Calculated properties

Q: What does r²SCAN give for B6 Hf2 Sc1 (P6₃/mmc)?
A: The cell volume (Z = 2) is 178.4 Å³ and the volume per atom is 9.910 Å³.

Q: What does AM05 give for Fe1 Ru1 Sc1 Zr1 (F-43m)?
A: The cell volume is 249.9 Å³, the number of atoms in the cell is 16 and the volume per atom is 15.62 Å³.

Task: estimate the r²SCAN result for cubic Laves phase LaIr₂.
Answer: cell volume 458.4 Å³, number of atoms in the cell 24 and volume per atom 19.10 Å³

Q: What does SCAN+rVV10 give for AlNbO₄ (aluminium niobate) (F-43m)?
A: The cell volume (24 atoms) is 561.5 Å³ and the volume per atom is 23.39 Å³.